First-principles data

Q: What does PBEsol with the coupling to phonons give for tetragonal P2 Pd2 Ra1 (P4/mmm, no. 123)?
A: The γ is 3.48 mJ/(mol K²).

Q: What does PBEsol with the coupling to phonons give for tetragonal Hg1 Pt1 (P4/mmm, no. 123)?
A: The γ is 1.49 mJ/(mol K²).

Q: What does PBEsol with the coupling to phonons give for tetragonal Hf3 Te2 (I4/mmm, no. 139)?
A: The γ is 6.78 mJ/(mol K²).